compound & space group & theory & cell volume V [Å³] & number of formula units Z \\
\hline
CuBiO3 & #62 & r²SCAN & 288.6 & 4 \\